Calculated properties

compound  symmetry  functional  adsorption energy of H in the RPA [eV]
Y3Ir3Al(001) surface  Cmcm  RPA, on RPBE's structures  -1.14